Simulation summary

We ran r2SCAN + spin-orbit coupling on holes in Ag6TeO6 [R-3] (remark: The undoped crystal's own electrons and holes change the coefficient by 10 μV/K or more up to 10¹⁹ per cm³ at 600 K and up to 10²⁰ at 900 K, and the second set's often at heavier doping and lower temperature too. Those values, of which some even have their sign reversed, hang on the gap, and on giving electrons and holes the same relaxation time. r2SCAN usually makes a gap too narrow. HSE06 gives these bands a gap of 1.20 eV) and found that its Seebeck coefficient at 600 K (doping 1e+18 per cm³) is -150 μV/K, its Seebeck coefficient at 600 K (doping 1e+19 per cm³) is 258 μV/K, its Seebeck coefficient at 600 K (doping 1e+20 per cm³) is 377 μV/K and its Seebeck coefficient at 600 K (doping 1e+21 per cm³) is 183 μV/K.
When holes in BaLaCuSe2S [Cmcm] is calculated with r2SCAN + spin-orbit coupling, the Seebeck coefficient at 600 K (doping 1e+18 per cm³) is 677 μV/K, the Seebeck coefficient at 600 K (doping 1e+19 per cm³) is 480 μV/K, the Seebeck coefficient at 600 K (doping 1e+20 per cm³) is 290 μV/K and the Seebeck coefficient at 600 K (doping 1e+21 per cm³) is 136 μV/K.
We ran HSE06 + spin-orbit coupling on holes in Ba6Mg7H26 [Immm] and found that its Seebeck coefficient at 600 K (doping 1e+18 per cm³) is 674 μV/K, its Seebeck coefficient at 600 K (doping 1e+19 per cm³) is 475 μV/K, its Seebeck coefficient at 600 K (doping 1e+20 per cm³) is 276 μV/K and its Seebeck coefficient at 600 K (doping 1e+21 per cm³) is 69 μV/K.
We ran HSE06 + spin-orbit coupling on holes in RbMgBO3 [P213] (remark: The holes are so heavy that they may hop rather than move in bands, which the calculation assumes) and found that its Seebeck coefficient at 600 K (doping 1e+18 per cm³) is 815 μV/K, its Seebeck coefficient at 600 K (doping 1e+19 per cm³) is 616 μV/K, its Seebeck coefficient at 600 K (doping 1e+20 per cm³) is 417 μV/K and its Seebeck coefficient at 600 K (doping 1e+21 per cm³) is 214 μV/K.